Formula & Symmetry & Functional & Remark & Result & measured \\
\hline
nickel (111) deposited on diamond-type carbon (111) & - & r2SCAN+rVV10 with HSE06 band edges & - & n-type Schottky barrier 3.91 eV & Ni on C (diamond): Schottky barrier for electrons 4.3 eV (film, (111) face, P-doped, oxygen-terminated surface, approximate, same for other metals) \\
IrZn$_2$CuO$_6$ & No. 14 & r2SCAN+U & - & N(E$_F$) 0.057 per eV per atom & - \\
AlInNb$_4$C$_2$ & No. 187 & r2SCAN & - & partial DOS of Nb 4d states at E$_F$ per eV and Nb atom 0.77; partial DOS of In 5s states at E$_F$ per eV and In atom 0.003; partial DOS of In 5p states at E$_F$ per eV and In atom 0.11; partial DOS of Al 3p states at E$_F$ per eV and Al atom 0.12; partial DOS of C 2p states at E$_F$ per eV and C atom 0.064 & - \\
TiHf$_4$N$_4$ & No. 87 & r2SCAN & - & N(E$_F$) 0.40 per eV per atom & - \\
Mo$_5$VTa$_6$ & No. 71 & r2SCAN & - & D(E$_F$) with spin-orbit interaction 0.63 per eV per atom & - \\
Rh$_4$Mg$_2$Si$_3$ & No. 64 & r2SCAN & - & imaginary part of the dielectric constant due to interband transitions at 0.5 eV 83; imaginary part of the dielectric constant due to interband transitions at 0.75 eV 51; imaginary part of the dielectric constant due to interband transitions at 1 eV 34; imaginary part of the dielectric constant due to interband transitions at 1.25 eV 26; imaginary part of the dielectric constant due to interband transitions at 1.5 eV 22; imaginary part of the dielectric constant due to interband transitions at 2 eV 15 & - \\
Zn$_6$Au$_6$Sr & No. 71 & r2SCAN & - & calculated fundamental gap including spin–orbit effects 0.00 eV & - \\
4H-SiC–a-Al$_{0.8}$Hf$_{0.2}$O$_{0.97}$N$_{0.42}$ interface & - & r2SCAN with hybrid band edges & a learned potential made the glass & hole barrier height 1.12 eV & - \\